formula  symmetry  system  theory  remark  result
ordered In₀.₃Ga₀.₇  C2/m  -  r²SCAN  -  calculated energy band gap 0.00 eV
Tl₃LaPu₂Te₆  C2/m  -  r²SCAN+rVV10  -  mean atoms-in-molecules (AIM) basin volume for Tl 32.6 Å³; mean atoms-in-molecules (AIM) basin volume for La 23.7 Å³; mean atoms-in-molecules (AIM) basin volume for Pu 23.6 Å³; mean atoms-in-molecules (AIM) basin volume for Te 44.1 Å³
titanite-type CaAlSiO₄F  -  Ti substitutional on Al  r²SCAN with HSE06 band edges  -  (+/0) thermodynamic transition level above the valence band edge 3.73 eV; (+/0) thermodynamic transition level below the conduction band edge 3.53 eV; (0/-) thermodynamic transition level above the valence band edge 5.97 eV; (0/-) thermodynamic transition level below the conduction band edge 1.29 eV; (-/2-) thermodynamic transition level above the valence band edge 7.09 eV; (-/2-) thermodynamic transition level below the conduction band edge 0.18 eV
amorphous Mg0.5Si0.5O1.29N0.14 on 4H-SiC  -  -  r²SCAN with hybrid band edges  a learned potential made the glass  hole tunneling barrier 1.641 eV
TlNiPuF₆  P3̄1c  -  r²SCAN+U  -  distance to the convex hull 139 meV/atom; D_calc 6.14 g/cm³
Hf₂RuPdSb₂  I4̄2d  -  r²SCAN  -  rms atomic displacement of hafnium per Cartesian direction at 298 K 0.064 angstrom; rms atomic displacement of ruthenium per Cartesian direction at 298 K 0.062 angstrom; rms atomic displacement of palladium per Cartesian direction at 298 K 0.068 angstrom; rms atomic displacement of antimony per Cartesian direction at 298 K 0.065 angstrom
NbCoGe  Pnma  -  r²SCAN  -  closest Co–Ge contact distance 2.34 angstrom; closest Nb–Ge contact distance 2.66 angstrom
Sc₄RhZn₃  P4/mmm  -  r²SCAN  -  ρλ figure of merit along the worst transport axis 13.7 ×10⁻¹⁶ Ω m²
GaGeSbSe  P3m1  -  r²SCAN+rVV10 shifted to the HSE06 gap  -  calculated onset–gap separation (E_onset − E_gap) 0.02 eV; direct absorption edge (α = 10 μm⁻¹) 2.03 eV; absorption coefficient at 589 nm from direct transitions 16 per μm; maximum theoretical PV efficiency for a 0.5-micrometer-thick absorber (direct absorption only) 21.2 %
NbMn₃B₂  P6/mmm  -  r²SCAN  -  mean atoms-in-molecules (AIM) basin volume for Nb 14.3 Å³; mean atoms-in-molecules (AIM) basin volume for Mn 10.4 Å³; mean atoms-in-molecules (AIM) basin volume for B 9.5 Å³
Ta₃GaSi  Cmmm  -  r²SCAN  -  C44 150 GPa; C55 153 GPa; C66 121 GPa
TiIr₆Rh  Fm3̄m  -  HSE06  -  D(E) averaged from about 0.4 eV below to about 0.4 eV above EF 0.611 states/eV per atom